Computed values

We ran r²SCAN+U, at the ground state's structure on orthorhombic ordered Na0.5Li0.5GdSi2N4 (Pca2_1) and found that its predicted Ce³⁺ 5d level position below the host CBM is 0.57 eV.

We ran PBEsol, at the ground state's structure on orthorhombic C2CaO6Zn (Pmna) and found that its predicted Ce³⁺ 5d level position below the host CBM is 0.87 eV.

We ran r²SCAN+U, at the ground state's structure on cubic O3Y2 and found that its predicted Ce³⁺ 5d level position below the host CBM is 0.72 eV.